Calculated properties

Q: What does r2SCAN+rVV10 give for monoclinic Ca2SbBr (C2/c, monoclinic)?
A: The unit cell volume (Z = 8) is 993.0 Å³ and the volume per atom is 31.03 Å³.

Task: estimate the DFT-LDA result for trigonal SrMn2P2 (P-3m1, trigonal) (remark: doubtful).
Answer: unit-cell volume (5 atoms) 84.12 Å³ and volume per atom 16.82 Å³

Task: estimate the r2SCAN+rVV10 result for rhombohedral MgCdI4 (R-3m, rhombohedral).
Answer: unit cell volume (hexagonal axes) 632.2 Å³ and number of formula units Z 3

Task: estimate the HISS result for tetragonal FrLiCuPo2 (I-4m2, tetragonal).
Answer: volume of the unit cell 326.3 Å³ and number of formula units Z 2

Q: What does EAM (force field) give for monoclinic Co2PdNi6 (C2/m, monoclinic)?
A: The cell volume V is 206.1 Å³ and the number of formula units Z is 2.

Q: What does TPSS give for rhombohedral SrTiO3 (strontium titanate) (R-3c, rhombohedral)?
A: The unit cell volume (hexagonal axes, 30 atoms) is 363.2 Å³.

Task: estimate the r²SCAN result for ThCr2Si2-type LaCo2Si2 (I4/mmm).
Answer: cell volume 162.3 Å³, number of atoms in the cell 10 and volume per atom 16.23 Å³

Q: What does r²SCAN give for hexagonal Rb2TiF6 (rubidium hexafluorotitanate) (P6_3mc, hexagonal)?
A: The volume of the unit cell (Z = 2) is 299.7 Å³.

Q: What does r2SCAN+rVV10 give for K2ThPuSe4 (P2/m)?
A: The volume of the unit cell is 242.2 Å³, the number of formula units Z is 1 and the volume per atom is 30.28 Å³.

Task: estimate the SevenNet-0 (machine-learned potential) result for paramontroseite vanadium dioxide (remark: doubtful: it relaxed to a cell whose proportions differ from the given one's by over 8%).
Answer: unit-cell volume 136.7 Å³ and number of atoms in the cell 12

Task: estimate the r²SCAN result for orthorhombic Si6C5Ge (Pmm2, orthorhombic).
Answer: unit-cell volume (Z = 1) 139.1 Å³

Q: What does PET-OMAD-S (machine-learned potential) give for tetragonal Sb2Ga2YN5 (I-4m2, tetragonal)?
A: The unit cell volume is 302.5 Å³ and the number of formula units Z is 2.

Q: What does r²SCAN give for Ba2Cr2OSe2F2 (I4/mmm) (remark: not the ground state)?
A: The unit-cell volume is 349.8 Å³ and the number of atoms in the cell is 18.

Q: What does r²SCAN give for orthorhombic CuMnTe2 (Pna2_1, orthorhombic)?
A: The cell volume V is 444.8 Å³ and the number of formula units Z is 4.

Task: estimate the DFT-LDA result for orthorhombic GaAl4P5 (Imm2, orthorhombic).
Answer: volume of the conventional unit cell (20 atoms) 402.5 Å³ and volume per atom 20.13 Å³

Task: estimate the r²SCAN result for monoclinic VWCu2 (P2_1/m, monoclinic).
Answer: volume of the conventional unit cell 1049 Å³ and number of formula units Z 20

Q: What does r2SCAN+rVV10 give for triclinic Ba2CBi (P1, triclinic)?
A: The unit cell volume is 1099 Å³ and the number of formula units Z is 8.

Q: What does PET-MAD-S 1.6 (machine-learned potential) give for orthorhombic Hf3Nb5C2N6 (Amm2, orthorhombic)?
A: The cell volume V (32 atoms) is 362.4 Å³ and the volume per atom is 11.33 Å³.

Q: What does r2SCAN+rVV10 give for monoclinic Na2CeUSe4 (P2/m, monoclinic)?
A: The cell volume is 216.6 Å³ and the number of atoms in the cell is 8.

Q: What does r²SCAN give for VCr (Cmmm)?
A: The unit-cell volume (Z = 2) is 48.55 Å³ and the volume per atom is 12.14 Å³.

Task: estimate the GGA-PBEsol result for monoclinic Al2BiAsTe4 (P2/m, monoclinic).
Answer: volume of the conventional unit cell 211.6 Å³ and number of atoms in the cell 8

Task: estimate the PET-OMAD-S (machine-learned potential) result for tetragonal Cu2ZnCl4 (P-42m, tetragonal).
Answer: unit cell volume 145.6 Å³ and number of atoms in the cell 7

Q: What does DFT-LDA give for orthorhombic TaMoNiPt (Pmmm, orthorhombic)?
A: The cell volume (Z = 1) is 56.62 Å³ and the volume per atom is 14.15 Å³.

Task: estimate the GGA-PBEsol result for orthorhombic HfTi2AlC4 (Pmmm, orthorhombic).
Answer: cell volume V (8 atoms) 83.99 Å³